[GGA-PBEsol] AlCrMnMo (space group F-43m): magnetization M = 0.50 μ_B/atom